Au3In [Pmmn], Au and In on each other's sites, charge: 0 by DFT (r2SCAN) -> energy cost of swapping two nearby atoms 0.43 eV
Sr$_{3}$AlSb$_{3}$ [No. 64], (Al_Sr + Sr_Al) defect complex, charge: 0 by r2SCAN+rVV10 -> energy cost of swapping two nearby atoms 3.14 eV
SrCo$_{2}$Al$_{9}$ [No. 191], (Al_Co + Co_Al) defect complex, charge: 0 by DFT (r2SCAN) -> energy cost of swapping two nearby atoms 3.67 eV
La$_{2}$Cu(SeO$_{3}$)$_{4}$ [No. 14], (Cu_La + La_Cu) defect complex, charge: 0 by DFT (r2SCAN) -> energy cost of swapping two nearby atoms 3.17 eV
VSbS$_{4}$ [No. 12], interchange of one Sb atom and one V atom, charge: 0 by r2SCAN+rVV10 -> energy cost of swapping two nearby atoms 0.67 eV
BiPtSe [No. 198], (Bi_Pt + Pt_Bi) defect complex, charge: 0 by DFT (r2SCAN) (remark: ends as another defect, in which an exchanged atom lies far from the site that it was given) -> energy cost of swapping two nearby atoms 3.27 eV
HgCdO$_{2}$ [No. 12], (Cd_Hg + Hg_Cd) defect complex, charge: 0 by DFT (r2SCAN) -> energy cost of swapping two nearby atoms 1.65 eV
L12-ordered Fe$_{3}$Pt, (Fe_Pt + Pt_Fe) defect complex, charge: 0 by DFT (r2SCAN) -> energy cost of swapping two nearby atoms 0.43 eV
Al$_{2}$SbAs [No. 122], (As_Sb + Sb_As) defect complex, charge: 0 by r2SCAN+rVV10 -> energy cost of swapping two nearby atoms 0.15 eV
Ca3Sc2Ge3O12 [Ia-3d], Ca and Sc on each other's sites, charge: 0 by DFT (r2SCAN) -> energy cost of swapping two nearby atoms 1.86 eV